Calculated properties

Formula, Space group, System, Theory, Remark, Result
Na2NpSe3, #12, -, r2SCAN+rVV10, -, hole mass (along b) 9.1 m_e; hole mass (at 6° from [10−1]) 11 m_e; hole mass (at 6° from [101]) 15 m_e
Ag2AuF6, #14, -, DFT-r2SCAN, -, plasma frequency 0.44 eV; rms Fermi velocity 0.98 ×10⁵ m/s; resistivity times mean free path 267 ×10⁻¹⁶ Ω m²; lowest plasma frequency 0.17 eV; highest plasma frequency 0.53 eV; resistivity times mean free path along best axis 189 ×10⁻¹⁶ Ω m²
PrTeI, Pmmn, interstitial Na, "r2SCAN+rVV10, against HSE06's band edges", 4f levels left out, "defect's donor level, below the conduction-band bottom 0.07 eV; defect's deepest level, from the nearer band edge 0.07 eV"
Ca4Nb2O9, #2, -, DFT-r2SCAN, -, energy above hull 22 meV/atom; cohesive energy 6.34 eV/atom; density 4.23 g/cm³
In3AlSbP3, #25, -, GW (G0W0 from r2SCAN), -, calculated band gap 1.26 eV
Ca6Cu2N, #14, -, DFT-r2SCAN, -, resistivity times mean free path along worst axis 37.2 ×10⁻¹⁶ Ω m²
La4Ag3Sn, #139, -, DFT-r2SCAN, -, bulk modulus 54 GPa
ZrHf2Se, #63, -, DFT (LDA), doubtful: it includes the strain energy of another functional's geometry, formation energy -0.70 eV/atom
monoclinic CoGe, C2/m, -, DFT-r2SCAN, -, superconducting temperature at other mu star (0.10) 0.00 K; superconducting temperature at other mu star (0.16) 0.00 K
Ni3Fe2Co, #8, -, MEAM (force field), -, lowest optical phonon at the zone centre (negative if imaginary) 162.4 cm⁻¹
Y3ScAl8, #156, -, DFT-r2SCAN, -, calculated band gap 0.00 eV
LiCaOCl, P63mc, -, r2SCAN shifted to the HSE06 gap, -, onset of direct absorption at 1 per μm 6.06 eV; calculated onset above band gap 0.33 eV; onset of direct absorption at 10 per μm 6.92 eV; direct absorption at 589 nm 0.00 per μm; efficiency of an ideal solar cell 0.5 μm thick by direct absorption 0.0 %